Calculated properties

formula & space group & system & functional & 50% thermal conductivity accumulation frequency at 100 nm grain size [cm^-1] & 90% thermal conductivity accumulation frequency at 100 nm grain size [cm^-1] \\
\hline
Sr$_2$Fe$_3$O$_3$S$_2$ & Pbam & at 300 K & r2SCAN & 94 & 277 \\
CrMoF$_6$ & R$\bar{3}$ & at 300 K & r²SCAN+U & 81 & 226 \\
BaSiTeO$_6$ & P$\bar{3}$1c & at 300 K & r2SCAN & 96 & 262 \\
PdP$_2$ & Pa$\bar{3}$ & at 600 K & r2SCAN & 108 & 230 \\
ordered Mg$_{0.8}$Cd$_{0.2}$S & I$\bar{4}$m2 & at 600 K & r2SCAN & 100 & 187 \\
BaRhRuO$_6$ & P312 & at 300 K & r2SCAN & 79 & 276 \\
MgRu$_2$O$_6$ & P321 & at 600 K & r2SCAN & 102 & 231 \\
Ca$_3$Si$_9$B$_{36}$C & R3m & at 600 K & r2SCAN & 128 & 314 \\